Computed values

VCuZn intermetallic in I4mm | DFT-r2SCAN | unscreened intraband plasma energy 4.47 eV | lowest plasmon frequency 14.88 eV | solar absorptivity of the opaque material 43 % | fraction of daylight transmitted by a 10-nm-thick film 20 % | average interband dielectric loss factor ε″ over the 800–2500 nm band 27
MgAu6In intermetallic in I4/mmm | DFT-r2SCAN | unscreened intraband plasma energy 7.72 eV | minimum unscreened plasma energy over polarizations 7.14 eV | −Re(ε)/Im(ε) at a wavelength of 633 nm 1.4 | solar absorptivity of the opaque material 22 % | fraction of daylight transmitted by a 10-nm-thick film 37 % | width of the hyperbolic frequency range 0.00 eV
Mg2ZrIr2 intermetallic in Cmmm | DFT-r2SCAN | unscreened intraband plasma energy 4.45 eV | minimum unscreened plasma energy over polarizations 2.90 eV | lowest plasmon frequency 11.82 eV | −Re(ε)/Im(ε) at a wavelength of 633 nm 0.02 | solar absorptivity of the opaque material 40 % | fraction of daylight transmitted by a 10-nm-thick film 20 %
HfV3C2As2 in P3m1 | DFT-r2SCAN | unscreened intraband plasma energy 3.04 eV | lowest plasmon frequency 21.78 eV | −Re(ε)/Im(ε) at a wavelength of 633 nm 0.07 | solar absorptivity of the opaque material 44 % | fraction of daylight transmitted by a 10-nm-thick film 26 % | width of the hyperbolic frequency range 0.00 eV
rhodium gallium germanide (Rh5Ga4Ge) in P4/mmm | DFT-r2SCAN | unscreened intraband plasma energy 4.61 eV | minimum unscreened plasma energy over polarizations 4.39 eV | lowest plasmon frequency 19.85 eV | solar absorptivity of the opaque material 44 % | fraction of daylight transmitted by a 10-nm-thick film 28 % | width of the hyperbolic frequency range 0.00 eV
CaLa2Cu in Cmcm | DFT-r2SCAN | unscreened intraband plasma energy 2.46 eV | minimum unscreened plasma energy over polarizations 2.03 eV | lowest plasmon frequency 10.62 eV | −Re(ε)/Im(ε) at a wavelength of 633 nm 0.41 | solar absorptivity of the opaque material 38 % | fraction of daylight transmitted by a 10-nm-thick film 30 %
Sc5Pt3 intermetallic in P63/mcm | DFT-r2SCAN | unscreened intraband plasma energy 2.42 eV | minimum unscreened plasma energy over polarizations 1.98 eV | lowest plasmon frequency 10.90 eV | −Re(ε)/Im(ε) at a wavelength of 633 nm 0.35 | solar absorptivity of the opaque material 42 % | fraction of daylight transmitted by a 10-nm-thick film 31 %
calcium rhodium boride (CaRh12B6) in R-3m | DFT-r2SCAN | unscreened intraband plasma energy 3.17 eV | minimum unscreened plasma energy over polarizations 3.01 eV | lowest plasmon frequency 22.40 eV | −Re(ε)/Im(ε) at a wavelength of 633 nm 0.23 | solar absorptivity of the opaque material 37 % | fraction of daylight transmitted by a 10-nm-thick film 21 %
strontium rhodium palladium germanide (Sr2RhPd3Ge4) in P-4m2 | DFT-r2SCAN | unscreened intraband plasma energy 4.61 eV | minimum unscreened plasma energy over polarizations 2.91 eV | lowest plasmon frequency 13.10 eV | −Re(ε)/Im(ε) at a wavelength of 633 nm 0.75 | solar absorptivity of the opaque material 35 % | fraction of daylight transmitted by a 10-nm-thick film 39 %
Au6Al2Ge in C2/m | DFT-r2SCAN | unscreened intraband plasma energy 6.11 eV | minimum unscreened plasma energy over polarizations 4.72 eV | −Re(ε)/Im(ε) at a wavelength of 633 nm 0.87 | solar absorptivity of the opaque material 26 % | fraction of daylight transmitted by a 10-nm-thick film 22 % | width of the hyperbolic frequency range 0.00 eV
TaPd8 in I4/mmm | DFT-r2SCAN | unscreened intraband plasma energy 5.11 eV | minimum unscreened plasma energy over polarizations 4.83 eV | lowest plasmon frequency 8.67 eV | −Re(ε)/Im(ε) at a wavelength of 633 nm 0.05 | solar absorptivity of the opaque material 36 % | fraction of daylight transmitted by a 10-nm-thick film 17 %
lanthanum copper oxide (LaCu3O4) in Pm-3n | r²SCAN+U | unscreened intraband plasma energy 1.98 eV | lowest plasmon frequency 1.26 eV | width Δ(ħω) of the transparency band above the plasmon 1.16 eV | solar absorptivity of the opaque material 75 % | fraction of daylight transmitted by a 10-nm-thick film 87 % | average interband dielectric loss factor ε″ over the 800–2500 nm band 2.9